Computed values

CsCl-type InRh (Pm-3m), +1% [111] uniaxial strain; PBEsol+DMFT; electronic specific-heat coefficient γ: 4.524 mJ/(mol K²)
orthorhombic Al5Ir3La (Pnma); DFT-r2SCAN; E_above_hull: 6 meV/atom; cohesive energy: 5.75 eV atom⁻¹; DOS at the Fermi level: 0.42 per eV per atom; unenhanced Sommerfeld coefficient γ: 8.91 mJ/(mol K²); density ρ: 9.31 g/cc; formation energy with SOC: -0.930 eV atom⁻¹
orthorhombic Co5RhSc6 (Cmmm); DFT-r2SCAN; E_above_hull: 4 meV/atom; cohesive energy: 4.86 eV atom⁻¹; DOS at the Fermi level: 0.27 per eV per atom; unenhanced Sommerfeld coefficient γ: 7.6 mJ/(mol K²); density ρ: 5.88 g/cc
tetragonal Am2O7SrTi2 (I4/mmm); r²SCAN+U; E_above_hull: 0.0 meV/atom; DOS at the Fermi level: 0.14 per eV per atom; unenhanced Sommerfeld coefficient γ: 4.0 mJ/(mol K²); density ρ: 8.44 g/cc; formation energy with SOC: -3.326 eV atom⁻¹